Computed values

DFT (r2SCAN) gives InAu2Mg4 in R-3m an electric field gradient Vzz at In of 0.44 ×10²¹ V/m², an asymmetry parameter of the electric field gradient at In of 0.00, a magnitude of e²qQ/h at the In site of 8.22 MHz and a highest pure quadrupole resonance frequency of indium of 1.37 MHz.
DFT (r2SCAN) gives TcTl2F6 in P-3m1 an electric field gradient Vzz at Tl of 0.49 ×10²¹ V/m², an asymmetry parameter of the electric field gradient at Tl of 0.01, an electric field gradient Vzz at Tc of 1.73 ×10²¹ V/m², an asymmetry parameter of the electric field gradient at Tc of 0.00, a magnitude of e²qQ/h at the Tc site of 5.41 MHz and a highest pure quadrupole resonance frequency of technetium of 0.902 MHz.